Q: What does r2SCAN shifted to the HSE06 gap give for NaAc(SO4)2 [P-1]?
A: The direct absorption onset at α = 1 μm⁻¹ is 8.57 eV, the theoretical optical absorption onset relative to E<sub>g</sub> is 0.78 eV, the direct absorption onset at α = 10 μm⁻¹ is 8.90 eV, the linear absorption coefficient (direct transitions, 589 nm) is 0.00 per μm and the photovoltaic efficiency limit of a 0.5 μm film from direct optical transitions is 0.0 %.

Q: What does HSE06 + SOC give for negative charge carriers (e⁻) in AlF<sub>9</sub>Sc<sub>2</sub> [P-3m1, #164]?
A: The maximum power factor divided by relaxation time at 300 K is 30 ×10¹⁰ W/(m K² s), the maximum power factor divided by relaxation time at 600 K is 39 ×10¹⁰ W/(m K² s) and the maximum power factor divided by relaxation time at 900 K is 41 ×10¹⁰ W/(m K² s).

Q: What does SOGGA give for CaIn<sub>12</sub>La<sub>3</sub> [P4/mmm, #123]?
A: The average DOS within approximately ±0.4 eV of the Fermi level is 0.517 states/eV per atom.

Q: What does BLYP give for BaZrAsPO8 [Cm] (-1.6% biaxial strain in the (001) plane)?
A: The theoretical smallest direct gap is 4.136 eV.